Cu3SbS4 (P-43m), temperature: 300, bands: hse06, doping: 19 | Boltzmann transport at a constant relaxation time (r2SCAN's bands fitted to HSE06's, with spin-orbit coupling) | thermoelectric power from the band structure alone for 10¹⁹ holes/cm³ at 300 K 439 uV/K | conductivity mass of holes (p = 10¹⁹ cm⁻³, T = 300 K) 1.66 m_0 | Fermi surface complexity factor at a hole concentration of 10¹⁹ cm⁻³ and 300 K 2.5 | peak thermoelectric power factor (PF) for holes at 300 K with a constant relaxation time of 10 fs 20.5 μW/(cm K²) | maximum p-type power factor along the best axis at 300 K (τ = 10 fs) 20.5 μW/(cm K²) | p-type power factor anisotropy at 300 K (best-axis peak over worst-axis value at the same doping) 1.0